DFT results

crystal  space group  theory  result
indium orthoniobate  No. 115  MACE-MPA-0 (machine-learned potential)  cell volume V (Z = 1) 69.95 Å³; volume per atom 11.66 Å³
MgCdZn4O6  No. 146  CHGNet 0.3.0 (machine-learned potential)  cell volume V (hexagonal axes) 470.6 Å³; number of formula units Z 3
YLuPAsO8  No. 119  LDA+U  cell volume V 286.6 Å³; number of atoms in the cell 24; volume per atom 11.94 Å³
cadmium pyroantimonate  No. 152  r2SCAN  cell volume V (Z = 6) 821.0 Å³